Q: What does PBEsol give for AlGaMgO$_4$ (No. 74)?
A: The conventional cell volume is 279.5 Å³ and the number of formula units Z is 4.

Q: What does HSE12 give for Mg$_2$LiNTe (No. 123)?
A: The conventional cell volume (5 atoms) is 78.39 Å³.

Q: What does SevenNet-0 (machine-learned potential) give for Y$_3$LaO$_6$ (No. 156)?
A: The volume of the unit cell is 145.7 Å³ and the number of atoms in the cell is 10.

Task: estimate the r²SCAN+rVV10 result for Cr$_4$SeS$_3$ (No. 139).
Answer: cell volume 265.4 Å³ and number of atoms in the cell 16

Q: What does rMS-RPBEl give for In$_2$Cu$_2$AgNi (No. 156)?
A: The unit cell volume is 92.42 Å³, the number of atoms in the cell is 6 and the volume per atom is 15.40 Å³.

Task: estimate the r2SCAN result for Hf$_3$WSc$_3$N$_8$ (No. 166).
Answer: unit cell volume (hexagonal axes) 534.0 Å³ and number of atoms in the cell 45

Q: What does SCAN+rVV10 give for CaMg$_3$ (No. 194)?
A: The unit-cell volume (8 atoms) is 212.8 Å³.

Q: What does r2SCAN give for IrYN$_2$ (No. 166)?
A: The volume of the conventional unit cell (hexagonal axes) is 138.8 Å³ and the number of formula units Z is 3.

Task: estimate the MACE-MPA-0 (machine-learned potential) result for CdZn3SeTe3 (P3m1).
Answer: cell volume V 240.2 Å³ and number of atoms in the cell 8

Q: What does PBEsol give for MnMoTa$_2$ (No. 225)?
A: The unit cell volume (Z = 4) is 242.6 Å³.

Q: What does r²SCAN+rVV10 give for TlLi$_2$SbCl$_6$ (No. 148)?
A: The conventional cell volume (hexagonal axes, 30 atoms) is 831.9 Å³ and the volume per atom is 27.73 Å³.

Task: estimate the SevenNet-l3i5 (machine-learned potential) result for TiHfPb$_2$O$_6$ (No. 99).
Answer: unit cell volume 139.1 Å³ and number of atoms in the cell 10

Task: estimate the r2SCAN result for CuPd$_5$Ti$_2$ (No. 139).
Answer: unit cell volume (Z = 2) 233.0 Å³ and volume per atom 14.56 Å³

Task: estimate the rVV10 result for LiTcF6 (Fm-3m).
Answer: unit-cell volume 464.9 Å³, number of formula units Z 4 and volume per atom 14.53 Å³

Task: estimate the r²SCAN+U result for Ti$_2$CrO$_5$ (No. 12).
Answer: conventional cell volume 365.4 Å³ and number of atoms in the cell 32

Q: What does rigid-ion Morse (force field) give for α-PbO2-type GeO$_2$ (No. 60)?
A: The cell volume (12 atoms) is 112.2 Å³.